Calculated properties

Compound  Symmetry  Theory  Result
Be1 P4 Si2 Zn1  I-4  LC-ωPBE  volume of the unit cell (Z = 2) 276.6 Å³
rock-salt indium(III) nitride  Fm-3m  SCAN  volume of the conventional unit cell 100.1 Å³; number of formula units Z 4
Ba1 Fe1 Sm2 Te5  I4/mcm  DFT-r2SCAN  volume of the conventional unit cell 1148 Å³; number of atoms in the cell 36
Ba4Bi3O11  Amm2  DFT-r2SCAN  conventional cell volume 660.2 Å³; number of atoms in the cell 36
P8 S1 Se11  P1  MACE-MPA-0+D3(BJ) (machine-learned potential)  volume of the conventional unit cell 497.0 Å³; number of formula units Z 1
GdCl2 (gadolinium(II) chloride)  R3m  HSE06+D3  volume of the conventional unit cell (hexagonal axes, 9 atoms) 225.2 Å³; volume per atom 25.02 Å³
Ge1 N1  Pbca  DFT-r2SCAN  conventional cell volume (16 atoms) 221.6 Å³
Ag3 Sr1  Pmmn  r²SCAN+SOC  cell volume V (Z = 2) 194.6 Å³
Mg3Rh3Ge  R-3m  PET-MAD-S 1.6 (machine-learned potential)  volume of the unit cell (hexagonal axes, Z = 3) 334.5 Å³
MnP-type NiSi  Pnma  DFT-r2SCAN  unit cell volume (Z = 4) 95.22 Å³
Cd2SnO4  C2/m  DFT-PBEsol  unit cell volume 188.1 Å³; number of atoms in the cell 14
K3 Nb1 O2 S2  Fmm2  HSEsol  volume of the unit cell 848.3 Å³; number of formula units Z 4